Au$_{2}$CaIn$_{5}$ in Immm was studied in DFT-r2SCAN, where its cell volume V equals 384.3 Å³, its number of atoms in the cell equals 16 and its volume per atom equals 24.02 Å³.
Within r2SCAN+rVV10, Bi$_{2}$Se$_{6}$Te in R-3m is found to have a cell volume V (hexagonal axes, Z = 3) of 777.6 Å³ and a volume per atom of 28.80 Å³.
Bi$_{4}$CdK$_{4}$Sr$_{3}$ in I-42m was studied in DFT-PBEsol, where its cell volume V equals 995.1 Å³, its number of atoms in the cell equals 24 and its volume per atom equals 41.46 Å³.
In$_{3}$Pt$_{2}$ in P-3m1 was studied in MACE-MPA-0 (machine-learned potential), where its cell volume V (5 atoms) equals 103.3 Å³ and its volume per atom equals 20.66 Å³.
Within MACE-MPA-0 (machine-learned potential), strontium metatantalate in P-31m is found to have a cell volume V (9 atoms) of 133.8 Å³ and a volume per atom of 14.87 Å³.
Within DFT-PBEsol, SnZnSeTe in Cc is found to have a cell volume V of 434.7 Å³ and a number of formula units Z of 4.
Within DFT-PBEsol, Cu$_{4}$NiPd in P4/mmm is found to have a cell volume V (6 atoms) of 70.33 Å³.
Within DFT-PBEsol, AsO$_{6}$PbSb in P-31c is found to have a cell volume V (18 atoms) of 246.3 Å³ and a volume per atom of 13.69 Å³.
Within BLYP, IrO$_{8}$Ru$_{3}$ in C2/m is found to have a cell volume V of 267.0 Å³ and a number of atoms in the cell of 24.
L12 Ag$_{3}$In was studied in optB88-vdW, where its cell volume V (4 atoms) equals 76.19 Å³.
Ge$_{2}$RuSi$_{2}$Zr in C2 was studied in MACE-MPA-0 (machine-learned potential), where its cell volume V (Z = 2) equals 187.9 Å³.
Within PET-MAD-S 1.6 (machine-learned potential), OsO3 in Pm-3m is found to have a cell volume V (Z = 1) of 51.96 Å³.
N$_{4}$V in P-1 was studied in r2SCAN+D3(BJ) (remark: not the ground state), where its cell volume V equals 42.13 Å³ and its number of formula units Z equals 1.
CrFe$_{4}$Pt in F-43m was studied in DFT-r2SCAN, where its cell volume V equals 317.9 Å³, its number of atoms in the cell equals 24 and its volume per atom equals 13.25 Å³.
Within DFT-HSE06, Ir$_{2}$NbPt in P4/mmm is found to have a cell volume V of 59.41 Å³ and a number of formula units Z of 1.
Within DFT-PBEsol, Bi$_{2}$In$_{7}$P$_{3}$Sb$_{2}$ in R3m is found to have a cell volume V (hexagonal axes) of 1315 Å³, a number of atoms in the cell of 42 and a volume per atom of 31.31 Å³.
Al4SbBi3 in P-43m was studied in rSCAN, where its cell volume V (8 atoms) equals 252.4 Å³ and its volume per atom equals 31.55 Å³.
O$_{6}$SnZr$_{2}$ in C2 was studied in rigid-ion Morse (force field) (remark: doubtful), where its cell volume V equals 477.1 Å³ and its number of formula units Z equals 2.
Fe$_{5}$Zr in F-43m was studied in DFT-HSE06, where its cell volume V equals 337.6 Å³ and its number of atoms in the cell equals 24.
Within DFT-HSE06, O$_{4}$OsY in P-1 is found to have a cell volume V (24 atoms) of 290.4 Å³.
Within Stillinger-Weber (force field), ordered Hg$_{0.2}$Zn$_{0.8}$Se$_{0.8}$Te$_{0.2}$ in R3m is found to have a cell volume V (hexagonal axes) of 740.9 Å³, a number of atoms in the cell of 30 and a volume per atom of 24.70 Å³.
Within DFT-PBE, tungsten disulfide in R3m is found to have a cell volume V (hexagonal axes, Z = 3) of 197.8 Å³.
Mo$_{2}$O$_{9}$Ra$_{3}$ in R-3c was studied in DFT-HSE06, where its cell volume V (hexagonal axes) equals 1321 Å³ and its number of formula units Z equals 6.
AlAs$_{2}$In$_{4}$P$_{3}$ in I-4m2 was studied in DFT-r2SCAN, where its cell volume V equals 512.7 Å³, its number of formula units Z equals 2 and its volume per atom equals 25.63 Å³.